Crystal & Space group & System & Theory & Mean surface energy γ [J/m2] & Half the trace of the mean surface stress tensor (tensile positive) [N/m] \\
\hline
T′-La2PdO4 & I4/mmm & (103) surface, ending in O over O and La and, on the other side, ending in O over La & r2SCAN & 1.10 & 1.3 \\
La$_2$PdAs$_2$ & #194 & (0001)-oriented surface, half a plane of La termination above As and, on the other side, half a plane of La termination above PdAs & r2SCAN+rVV10 & 1.59 & 0.0 \\
Fe$_2$Co$_2$Ge & #166 & (10-11)-oriented surface, Ge termination above Fe and, on the other side, Fe termination above Co & r2SCAN & 2.22 & 2.5 \\